compound & symmetry & method & result \\
\hline
Mo4AsP3 & Pm & HSEsol & unit-cell volume 114.8 Å³; number of atoms in the cell 8 \\
IrMnRuTi & P4$_{2}$/mmc, no. 131 & PET-OMat-S (machine-learned potential) & unit-cell volume 114.1 Å³; number of atoms in the cell 8 \\
PbCd2Se4 & P-3m1 & r2SCAN & unit-cell volume (Z = 1) 216.3 Å³ \\
GaH$_{4}$Na & Cmcm, no. 63 & GAM & unit-cell volume (24 atoms) 341.2 Å³; volume per atom 14.22 Å³ \\
Ge$_{2}$O$_{6}$TiZr & Amm2, no. 38 & MACE-MPA-0 (machine-learned potential) & unit-cell volume 276.7 Å³; number of formula units Z 2 \\
half-Heusler LuPdSb & F-43m & PBEsol & unit-cell volume (12 atoms) 266.6 Å³; volume per atom 22.22 Å³ \\
Al$_{3}$Au$_{4}$La$_{2}$Sn & P$\bar{4}$m2, no. 115 & r2SCAN & unit-cell volume (10 atoms) 216.2 Å³; volume per atom 21.62 Å³ \\
Ca2MgTeO6 & C2/m & r2SCAN+D3(BJ)-ATM & unit-cell volume 232.1 Å³; number of formula units Z 2 \\
CuZr$_{2}$ & I4/mcm, no. 140 & PBEsol & unit-cell volume 220.6 Å³; number of formula units Z 4 \\
O$_{11}$V$_{6}$ & P$\bar{1}$, no. 2 & r2SCAN+U+rVV10 & unit-cell volume 341.4 Å³; number of formula units Z 2 \\
AuInGeS4 & I-4 & WC & unit-cell volume 328.0 Å³; number of atoms in the cell 14; volume per atom 23.43 Å³ \\
MnVO(PO4) & C2/c & r2SCAN & unit-cell volume 361.9 Å³; number of formula units Z 4; volume per atom 11.31 Å³ \\